Simulation summary

K6CaI8 (potassium calcium iodide) (Fm-3m, cubic)
functional: r2SCAN+rVV10
mean electron mass: 0.36 m_e

RbNaSn2Cl6 (rubidium sodium tin chloride) (R3, rhombohedral)
functional: GGA-PBEsol
mean electron mass: 1.29 m_e

C14H4S12 (P-1), +3% uniaxial strain along [010], other dimensions held
functional: rVV10
remark: doubtful
mean electron mass: 2.67 m_e

C10O10Mn2 (C2/c), on the lattice of C10O10Tc2
functional: vdW-DF2
remark: doubtful
mean electron mass: 6.26 m_e

Na5Li3Cl8 (R-3m)
functional: r²SCAN
mean electron mass: 0.44 m_e

CsK2Na2H5 (cesium potassium sodium hydride) (C2/m, monoclinic)
functional: SOGGA
mean electron mass: 0.58 m_e

In2AlGaS4 (indium aluminum gallium sulfide) (P1, triclinic)
functional: MGGAC
mean electron mass: 0.30 m_e

Ge4 Na2 O9 (Pca2_1, orthorhombic)
functional: vdW-DF-cx
mean electron mass: 0.38 m_e

C5H8N2O3 (P21)
functional: r2SCAN+rVV10
mean electron mass: 4.30 m_e

Ge1 O6 Se1 Sr1 (P312, trigonal)
functional: r²SCAN
mean electron mass: 0.61 m_e

B2 Ba3 S6 (C2/c, monoclinic)
functional: r2SCAN+rVV10
mean electron mass: 0.98 m_e

In3P2Sb (Cm)
functional: AK13
mean electron mass: 0.09 m_e

Mn2 O14 Si4 Zn3 (C2/c, monoclinic)
functional: r2SCAN+U
mean electron mass: 7.90 m_e

Ga7AlS8 (gallium aluminum sulfide) (P3m1, trigonal)
functional: PBEsol+D3(BJ)
mean electron mass: 0.66 m_e

Cl2 F4 Rb2 Te1 (I4/mmm, tetragonal)
functional: r2SCAN+rVV10
mean electron mass: 1.40 m_e

ScCu2AlO4 (scandium copper aluminum oxide) (P-3m1, trigonal)
functional: rev-vdW-DF2
mean electron mass: 0.60 m_e

InAlTeSe2 (Cm)
functional: HSE12s
mean electron mass: 0.16 m_e

Rb2Cd3(SO4)3(OH)2·2H2O (Cmc2_1, orthorhombic)
functional: r²SCAN
mean electron mass: 0.58 m_e

Na2NiTeO6 (P-31c)
functional: r2SCAN+U
mean electron mass: 3.30 m_e

RbMg4SbBi2 (P4/mmm)
functional: r²SCAN
remark: doubtful
mean electron mass: 0.37 m_e

As1 Mg1 P1 Si1 (I2_12_12_1, orthorhombic)
functional: GGA-PBEsol
mean electron mass: 0.34 m_e

Rb3PrBi2Se6 (rubidium praseodymium bismuth selenide) (C2/m, monoclinic)
functional: r2SCAN+rVV10
mean electron mass: 0.63 m_e

Ca1 Se1 Te3 Zn3 (R3m, rhombohedral)
functional: mBJ
mean electron mass: 0.20 m_e

Zn2Ga3AlO8 (R-3m), +1.8% shear strain between [1-100] and [0001]
functional: mBJ
mean electron mass: 0.37 m_e

Cl4 Na1 O1 Os1 (C2/m, monoclinic)
functional: r2SCAN+rVV10
mean electron mass: 5.50 m_e

Li8Ta2O9 (lithium tantalum oxide) (P-1, triclinic)
functional: r²SCAN
mean electron mass: 1.40 m_e

Sr3Co2O4Cl2 (I4/mmm)
functional: r2SCAN+U
mean electron mass: 2.10 m_e

HgZn3Te4 (Cm)
functional: WC
mean electron mass: 0.07 m_e

Mo2VReS8 (molybdenum vanadium rhenium sulfide) (Imm2, orthorhombic), -1.2% biaxial strain parallel to (010)
functional: optB88-vdW
remark: doubtful
mean electron mass: 0.68 m_e

Cs3Cu2Cl7 (cesium copper chloride) (Ccce, orthorhombic)
functional: r2SCAN+rVV10
mean electron mass: 7.70 m_e

CrI2 (Cmc21)
functional: r2SCAN+U+rVV10
mean electron mass: 1.90 m_e

NaCdBr3 (sodium cadmium bromide) (R-3, rhombohedral)
functional: r2SCAN+rVV10
mean electron mass: 0.34 m_e